Computed values

Within PBEsol, hexagonal W2N in P63/mmc (ε_biax = +1.6% in the (0001) plane, all other strains zero) is found to have a wavenumber of the lowest-lying optical phonon at the Brillouin zone centre (negative if imaginary) of 39.06 cm^-1. Within r2SCAN, rhombohedral PbY3O6 in R-3 is found to have an EFG tensor eigenvalue Vzz for Y of 6.87 ×10²¹ V/m² and an asymmetry parameter of the electric field gradient at Y of 0.36. Within GW (G₀W₀@HSE06), NaCuBrI in P3m1 (on the lattice of AgCuBrI) is found to have a computed direct gap Eg,dir of 3.468 eV. Within r2SCAN+rVV10, tetragonal Sb2OS2 in P4/nmm is found to have a ΔE_vac across an isolated layer of 0.00 eV.